With r2SCAN, we obtain for Ca3Zn4Ga4 in Immm a Ca 3d partial density of states at the Fermi level per eV per Ca atom of 0.41, a Zn 3d partial density of states at the Fermi level per eV per Zn atom of 0.012, a Ga 4s partial density of states at the Fermi level per eV per Ga atom of 0.026 and a Ga 4p partial density of states at the Fermi level per eV per Ga atom of 0.58.

With r2SCAN, we obtain for Pd5SrSb3 in No. 63 a Sr 4d partial density of states at the Fermi level per eV per Sr atom of 0.33, a Pd 4d partial density of states at the Fermi level per eV per Pd atom of 0.28, a Sb 5s partial density of states at the Fermi level per eV per Sb atom of 0.041 and a Sb 5p partial density of states at the Fermi level per eV per Sb atom of 0.48.

Calculations on SnZnCe in No. 194 with r2SCAN yield a Ce 5d partial density of states at the Fermi level per eV per Ce atom of 0.19, a Ce 4f partial density of states at the Fermi level per eV per Ce atom of 0.087, a Zn 3d partial density of states at the Fermi level per eV per Zn atom of 0.003, a Sn 5s partial density of states at the Fermi level per eV per Sn atom of 0.002 and a Sn 5p partial density of states at the Fermi level per eV per Sn atom of 0.037.

With r2SCAN, we obtain for Mn2RuRh9 in P4/mmm a Mn 3d partial density of states at the Fermi level per eV per Mn atom of 0.51, a Ru 4d partial density of states at the Fermi level per eV per Ru atom of 1.33 and a Rh 4d partial density of states at the Fermi level per eV per Rh atom of 0.96.

With r2SCAN, we obtain for MnAuAl2 in P4/mmm a Mn 3d partial density of states at the Fermi level per eV per Mn atom of 0.63, an Au 5d partial density of states at the Fermi level per eV per Au atom of 0.084 and an Al 3p partial density of states at the Fermi level per eV per Al atom of 0.21.

Calculations on AuWTi2 in No. 123 with r2SCAN yield a Ti 3d partial density of states at the Fermi level per eV per Ti atom of 0.87, a W 5d partial density of states at the Fermi level per eV per W atom of 0.58 and an Au 5d partial density of states at the Fermi level per eV per Au atom of 0.15.

Calculations on In4Rh5Mo in No. 123 with r2SCAN yield a Mo 4d partial density of states at the Fermi level per eV per Mo atom of 1.18, a Rh 4d partial density of states at the Fermi level per eV per Rh atom of 0.46, an In 5s partial density of states at the Fermi level per eV per In atom of 0.026 and an In 5p partial density of states at the Fermi level per eV per In atom of 0.16.

With r²SCAN+rVV10, we obtain for NiCaSrSi in No. 160 a Sr 4d partial density of states at the Fermi level per eV per Sr atom of 0.62, a Ca 3d partial density of states at the Fermi level per eV per Ca atom of 0.39, a Ni 3d partial density of states at the Fermi level per eV per Ni atom of 0.67 and a Si 3p partial density of states at the Fermi level per eV per Si atom of 0.81.

With r2SCAN, we obtain for Au2Pd8Rh in No. 12 a Rh 4d partial density of states at the Fermi level per eV per Rh atom of 1.78, a Pd 4d partial density of states at the Fermi level per eV per Pd atom of 1.00 and an Au 5d partial density of states at the Fermi level per eV per Au atom of 0.33.

Calculations on Y4CNS2 in No. 10 with r2SCAN yield an Y 4d partial density of states at the Fermi level per eV per Y atom of 0.35, a C 2p partial density of states at the Fermi level per eV per C atom of 0.070, a N 2p partial density of states at the Fermi level per eV per N atom of 0.041 and a S 3p partial density of states at the Fermi level per eV per S atom of 0.047.

With r2SCAN, we obtain for La2ScZn3Ga4 in P-4m2 a La 5d partial density of states at the Fermi level per eV per La atom of 0.43, a La 4f partial density of states at the Fermi level per eV per La atom of 0.070, a Sc 3d partial density of states at the Fermi level per eV per Sc atom of 0.69, a Zn 3d partial density of states at the Fermi level per eV per Zn atom of 0.014, a Ga 4s partial density of states at the Fermi level per eV per Ga atom of 0.023 and a Ga 4p partial density of states at the Fermi level per eV per Ga atom of 0.31.

Calculations on YbCsGeTe3 in No. 63 with r²SCAN+rVV10 yield an Yb 5d partial density of states at the Fermi level per eV per Yb atom of 0.077, an Yb 4f partial density of states at the Fermi level per eV per Yb atom of 3.83, a Ge 4s partial density of states at the Fermi level per eV per Ge atom of 0.23, a Ge 4p partial density of states at the Fermi level per eV per Ge atom of 0.034, a Te 5s partial density of states at the Fermi level per eV per Te atom of 0.004 and a Te 5p partial density of states at the Fermi level per eV per Te atom of 0.17.